Task: estimate the r2SCAN, harmonic result for Ti₆ON₂ (No. 162).
Answer: lowest zone-center optical phonon frequency from r2SCAN (imaginary modes shown as negative) 186 cm-1, r2SCAN maximum zone-center phonon frequency without the nonanalytic correction 593 cm-1, lowest r2SCAN vibrational frequency among modes that double the unit cell (negative for an imaginary mode) 130 cm-1, frequency of the most unstable phonon mode from r2SCAN (negative, or 0 if all modes are stable) 0 cm-1, maximum phonon energy ħω_max (r²SCAN) 595 cm-1 and centre of gravity of the r²SCAN vibrational density of states 333 cm-1

Q: What does r2SCAN, harmonic give for ZrSc₂N₃ (No. 71)?
A: The lowest zone-center optical phonon frequency from r2SCAN (imaginary modes shown as negative) is 211 cm-1, the r2SCAN maximum zone-center phonon frequency without the nonanalytic correction is 557 cm-1, the lowest r2SCAN vibrational frequency among modes that double the unit cell (negative for an imaginary mode) is 132 cm-1, the frequency of the most unstable phonon mode from r2SCAN (negative, or 0 if all modes are stable) is 0 cm-1, the maximum phonon energy ħω_max (r²SCAN) is 616 cm-1 and the centre of gravity of the r²SCAN vibrational density of states is 372 cm-1.

Q: What does r2SCAN, harmonic give for CdBaH₄ (No. 62)?
A: The lowest zone-center optical phonon frequency from r2SCAN (imaginary modes shown as negative) is -38 cm-1, the r2SCAN maximum zone-center phonon frequency without the nonanalytic correction is 1514 cm-1, the lowest r2SCAN vibrational frequency among modes that double the unit cell (negative for an imaginary mode) is -25 cm-1, the frequency of the most unstable phonon mode from r2SCAN (negative, or 0 if all modes are stable) is -38 cm-1 and the maximum phonon energy ħω_max (r²SCAN) is 1529 cm-1.